Calculated properties

| compound | symmetry | functional | remark | result |
|---|---|---|---|---|
| AgIn | I4_1/amd, #141 | DFT-PBEsol | - | conventional cell volume (Z = 4) 158.4 Å³ |
| Ba6ZrSe6S2 | I4/mmm, #139 | DFT-PBEsol | - | conventional cell volume (Z = 2) 1038 Å³; volume per atom 34.59 Å³ |
| marcasite ruthenium diphosphide | - | AM05 | - | conventional cell volume (Z = 2) 85.08 Å³; volume per atom 14.18 Å³ |
| Cs2HgO2 | I4/mmm, #139 | DFT-r2SCAN | - | conventional cell volume 284.2 Å³; number of formula units Z 2; volume per atom 28.42 Å³ |
| rocksalt caesium fluoride | Fm-3m, #225 | rSCAN | - | conventional cell volume (8 atoms) 216.9 Å³ |
| Ba3NiTa2O9 (barium nickel tantalate) | P-3m1, #164 | DFT-r2SCAN | - | conventional cell volume (Z = 1) 203.4 Å³ |
| hexagonal close-packed platinum | - | DFT-r2SCAN | - | conventional cell volume (2 atoms) 30.82 Å³ |
| Al2Ni | I4/mcm, #140 | EAM (force field) | - | conventional cell volume 187.3 Å³; number of atoms in the cell 12; volume per atom 15.61 Å³ |
| L12 YPd3 | Pm-3m, #221 | DFT-r2SCAN | - | conventional cell volume (Z = 1) 68.68 Å³ |
| Hf2OF5 | Immm, #71 | DFT-PBEsol | - | conventional cell volume 274.1 Å³; number of formula units Z 2; volume per atom 17.13 Å³ |
| KSrCO3F | P-6m2, #187 | SevenNet-l3i5 (machine-learned potential) | - | conventional cell volume (7 atoms) 117.1 Å³ |
| Hf2Zr2TiCrN6 | C2, #5 | DFT-r2SCAN | not the ground state | conventional cell volume 266.1 Å³; number of atoms in the cell 24 |